lithium barium plutonium nitride (LiBaPu2N4) (space group No. 63); r2SCAN; formation energy relative to the convex hull: 0.0 meV per atom; cohesion energy: 4.86 eV atom⁻¹; total DOS at the Fermi energy: 0.18 per eV per atom; γ_band: 3.44 mJ/(mol K²); mass per unit volume: 9.59 g/cc; ΔEf with SOC: -1.258 eV atom⁻¹
tantalum gallium boride (Ta5GaB2) (space group No. 140); r2SCAN; formation energy relative to the convex hull: 19 meV per atom; cohesion energy: 7.45 eV atom⁻¹; total DOS at the Fermi energy: 0.41 per eV per atom; γ_band: 7.68 mJ/(mol K²); mass per unit volume: 14.5 g/cc; ΔEf with SOC: -0.578 eV atom⁻¹